DFT results

monoclinic N3 Ta32 (space group P2/m) by DFT (r2SCAN) -> electron occupation of the 5d subshell per tantalum atom 4.0, occupied Ta 5d band centre relative to EF -1.84 eV, electron occupation of the 2p subshell per nitrogen atom 4.0, occupied N 2p band centre relative to EF -6.15 eV
tetragonal Ca1 Cs2 P2 Yb1 (space group P-4m2) by r2SCAN+rVV10 -> electron occupation of the 5p subshell per cesium atom 5.9, occupied Cs 5p band centre relative to EF -11.00 eV, electron occupation of the 5d subshell per ytterbium atom 1.7, occupied Yb 4f band centre relative to EF -0.06 eV, electron occupation of the 3p subshell per phosphorus atom 4.5
C12H9Cl4NO2 (space group P-1) by r2SCAN+rVV10 -> electron occupation of the 2p subshell per nitrogen atom 3.5, VBM-referenced center of mass of the occupied N 2p partial DOS -5.43 eV, electron occupation of the 3p subshell per chlorine atom 5.0, VBM-referenced center of mass of the occupied Cl 3p partial DOS -3.08 eV
orthorhombic B4 Hf1 V2 (space group Immm) by DFT (r2SCAN) -> electron occupation of the 5d subshell per hafnium atom 3.1, occupied Hf 5d band centre relative to EF -4.33 eV, electron occupation of the 3d subshell per vanadium atom 3.8, occupied V 3d band centre relative to EF -2.37 eV, electron occupation of the 2p subshell per boron atom 2.6, occupied B 2p band centre relative to EF -4.68 eV